* LiGeSe2 [P-1], antimony dopant on a selenium site, 2i site at (0.29, 0.78, 0.4): r²SCAN with HSE06 band edges (remark: further charges may be stable) FWHM at room temperature of the luminescence from hole capture by a centre of charge -1 0.33 eV
* disilicon dinitride oxide [Cmc21], silicon on the nitrogen site: hybrid DFT (HSE06) (remark: further charges may be stable) PL band width W(300 K) for electron capture by the 0 state 0.68 eV
* Sr3Te2S [I4/mmm], nitrogen dopant on a sulfur site: r²SCAN+rVV10 with HSE06 band edges PL band width W(300 K) for electron capture by the 0 state 0.45 eV